Calculated properties

Task: estimate the PBEsol+DMFT result for FeRhCaP2 (space group I-4m2).
Answer: γ 10.515 mJ/(mol K²)

Task: estimate the PBEsol+DMFT result for NbHfS4 (space group P-3m1) (+0.8% uniaxial strain parallel to [1-100]).
Answer: γ 7.524 mJ/(mol K²)

Q: What does r2SCAN meta-GGA give for Cs3Mo2O6F3 (space group P63/mmc)?
A: The S_vib(50 K) is 73 J/(mol K), the S_vib(100 K) is 168 J/(mol K), the S_vib(200 K) is 314 J/(mol K), the S_vib(298 K) is 420 J/(mol K), the S_vib(600 K) is 634 J/(mol K) and the S_vib(1000 K) is 804 J/(mol K).

Q: What does r2SCAN meta-GGA give for Al2Ti5C3 (space group R-3m)?
A: The Cv(50 K) is 12 J/(mol K), the Cv(100 K) is 65 J/(mol K), the Cv(200 K) is 147 J/(mol K), the Cv(298 K) is 188 J/(mol K), the Cv(600 K) is 231 J/(mol K) and the Cv(1000 K) is 242 J/(mol K).

Q: What does r2SCAN meta-GGA give for Ga6AgMg (space group Cmmm)?
A: The E_above_hull is 137 meV/atom, the cohesive energy is 2.63 eV atom⁻¹, the density of states at the Fermi level is 0.35 per eV per atom, the band value of the electronic specific heat coefficient is 6.48 mJ/(mol K²) and the density is 6.29 g/cm^3.

Q: What does DFT (PBEsol) give for PtAg (space group P4/nmm)?
A: The lowest zone-center optical phonon frequency (negative if imaginary) is 81.63 cm^-1, the coefficient of linear expansion at room temperature averaged over the three principal axes is 11.50 ppm/°C, the Grüneisen coefficient at a temperature of 300 K is 2.457, the heat capacity at room temperature under constant pressure is 50.62 J/(mol K) and the entropy S at T = 298.15 K is 80.44 J/(mol K).

Task: estimate the PBEsol+DMFT result for CoRu4V5 (space group P4/mmm).
Answer: γ 70.59 mJ/(mol K²)

Q: What does PBEsol+DMFT give for CoPt4Ge3 (space group I4/mmm) (on the lattice of CoPt4Cu3)?
A: The γ is 16.808 mJ/(mol K²).

Q: What does r2SCAN meta-GGA give for Ba2Ag5Al3 (space group Ibam)?
A: The E_above_hull is 98 meV/atom, the cohesive energy is 3.12 eV atom⁻¹, the density of states at the Fermi level is 0.49 per eV per atom, the band value of the electronic specific heat coefficient is 11.5 mJ/(mol K²) and the density is 6.24 g/cm^3.

Q: What does r2SCAN meta-GGA give for NiMo2Ti2 (space group I4/mmm)?
A: The E_above_hull is 0.0 meV/atom, the cohesive energy is 5.32 eV atom⁻¹, the density of states at the Fermi level is 0.51 per eV per atom, the band value of the electronic specific heat coefficient is 6.00 mJ/(mol K²) and the density is 7.78 g/cm^3.

Q: What does r2SCAN meta-GGA give for YSc2Ni (space group Pnma)?
A: The E_above_hull is 23 meV/atom, the cohesive energy is 4.44 eV atom⁻¹, the density of states at the Fermi level is 0.67 per eV per atom, the band value of the electronic specific heat coefficient is 6.36 mJ/(mol K²) and the density is 4.37 g/cm^3.

Task: estimate the r2SCAN meta-GGA result for Zn2Cu5Ge (space group I4/mmm).
Answer: E_above_hull 38 meV/atom, cohesive energy 3.32 eV atom⁻¹, density of states at the Fermi level 0.24 per eV per atom, band value of the electronic specific heat coefficient 4.56 mJ/(mol K²) and density 8.72 g/cm^3

Q: What does r2SCAN+rVV10 give for NpTl2K3S6 (space group C2/m)?
A: The E_above_hull is 70 meV/atom, the cohesive energy is 3.71 eV atom⁻¹, the density of states at the Fermi level is 0.43 per eV per atom, the band value of the electronic specific heat coefficient is 12.0 mJ/(mol K²), the density is 5.08 g/cm^3 and the E_form (SOC) is -1.122 eV atom⁻¹.

Q: What does r2SCAN meta-GGA give for K4Rb3O4 (space group Amm2)?
A: The E_above_hull is 99 meV/atom, the cohesive energy is 2.58 eV atom⁻¹, the density of states at the Fermi level is 0.86 per eV per atom, the band value of the electronic specific heat coefficient is 22.2 mJ/(mol K²) and the density is 3.12 g/cm^3.

Q: What does r2SCAN meta-GGA give for SnInAu (space group F-43m)?
A: The coefficient of linear expansion at room temperature averaged over the three principal axes is 16.47 ppm/°C, the Grüneisen coefficient at a temperature of 300 K is 2.149, the heat capacity at room temperature under constant pressure is 76.44 J/(mol K) and the entropy S at T = 298.15 K is 144.09 J/(mol K).

Task: estimate the PBEsol+DMFT result for Pd5AuIn4 (space group P4/mmm) (+2% biaxial strain in the (100) plane).
Answer: γ 8.37 mJ/(mol K²)

Q: What does PBEsol+DMFT give for NiPdBa2Sb2 (space group P-6m2)?
A: The γ is 37.626 mJ/(mol K²).

Q: What does r2SCAN meta-GGA give for inverse Heusler CoMn2Si?
A: The E_above_hull is 71 meV/atom, the cohesive energy is 4.28 eV atom⁻¹, the density of states at the Fermi level is 0.46 per eV per atom, the band value of the electronic specific heat coefficient is 4.32 mJ/(mol K²) and the density is 7.30 g/cm^3.

Task: estimate the r2SCAN+rVV10 result for InRhBa2 (space group Cm).
Answer: E_above_hull 47 meV/atom, cohesive energy 3.61 eV atom⁻¹, density of states at the Fermi level 0.96 per eV per atom, band value of the electronic specific heat coefficient 9.04 mJ/(mol K²) and density 5.21 g/cm^3

Q: What does r2SCAN meta-GGA give for Pt5LaCaGe2 (space group P4/mmm)?
A: The E_above_hull is 86 meV/atom, the cohesive energy is 5.58 eV atom⁻¹, the density of states at the Fermi level is 0.37 per eV per atom, the band value of the electronic specific heat coefficient is 7.74 mJ/(mol K²), the density is 12.8 g/cm^3 and the E_form (SOC) is -0.846 eV atom⁻¹.

Task: estimate the r2SCAN meta-GGA result for In5IrY (space group P4/mmm).
Answer: E_above_hull 0.0 meV/atom, cohesive energy 3.80 eV atom⁻¹, density of states at the Fermi level 0.31 per eV per atom, band value of the electronic specific heat coefficient 5.04 mJ/(mol K²), density 8.85 g/cm^3 and E_form (SOC) -0.482 eV atom⁻¹

Task: estimate the r2SCAN meta-GGA result for LaSbF8 (space group P21/m).
Answer: S_vib(50 K) 33 J/(mol K), S_vib(100 K) 89 J/(mol K), S_vib(200 K) 189 J/(mol K), S_vib(298 K) 267 J/(mol K), S_vib(600 K) 423 J/(mol K) and S_vib(1000 K) 547 J/(mol K)

Q: What does r2SCAN meta-GGA give for MgPtAl4 (space group Cmcm)?
A: The E_above_hull is 51 meV/atom, the cohesive energy is 4.10 eV atom⁻¹, the density of states at the Fermi level is 0.28 per eV per atom, the band value of the electronic specific heat coefficient is 3.96 mJ/(mol K²), the density is 5.15 g/cm^3 and the E_form (SOC) is -0.468 eV atom⁻¹.

Q: What does r2SCAN meta-GGA give for AlWB4 (space group Immm)?
A: The E_above_hull is 113 meV/atom, the cohesive energy is 6.17 eV atom⁻¹, the density of states at the Fermi level is 0.31 per eV per atom, the band value of the electronic specific heat coefficient is 4.38 mJ/(mol K²), the density is 8.22 g/cm^3 and the E_form (SOC) is -0.101 eV atom⁻¹.